Simulation summary

CaSn(BO3)2 (R-3) by DD-r2SCANH with spin-orbit coupling → computed E$_{gap}$ 7.8 eV